compound, symmetry, functional, result
body-centered orthorhombic BeH2, -, HSE06, cell volume V 280.1 Å³; number of atoms in the cell 36
galena (PbS), -, LDA, cell volume V (8 atoms) 198.6 Å³
Al7Pt4Sc3, C2/m, r2SCAN, cell volume V 475.4 Å³; number of atoms in the cell 28
Nb5Ga6, Cmmm, PBEsol, volume of the unit cell (22 atoms) 356.8 Å³; volume per atom 16.22 Å³
Co2Ba2OS2F2, I4/mmm, PET-OMat-S (machine-learned potential), unit cell volume (Z = 2) 330.7 Å³
Pb2Ru, I4/mcm, r²SCAN-L, unit cell volume (Z = 4) 267.3 Å³; volume per atom 22.28 Å³
pyrite-type CuSe2, -, r2SCAN, cell volume 230.5 Å³; number of formula units Z 4
GeTe, P63mc, LDA, unit cell volume (Z = 2) 125.8 Å³
Bi3PtRh4La2, P-4m2, PBEsol, unit cell volume (10 atoms) 215.8 Å³
HgAuCsTe2, Cmme, PBEsol, unit-cell volume 718.0 Å³; number of atoms in the cell 20
Ga2NP, Pmn21, PET-OMAD-S (machine-learned potential), unit-cell volume (8 atoms) 121.9 Å³; volume per atom 15.23 Å³
MnFe2S4, I-42m, r²SCAN+rVV10, unit-cell volume (14 atoms) 286.2 Å³